DFT results

DFT-r2SCAN gives a dilute Ti impurity in MnP-type PdGe an E_sol(Ti) of -0.52 eV, a Ti solution enthalpy at saturation of 0.84 eV and a ΔV_rel(Ti) of 1.8 Å^3.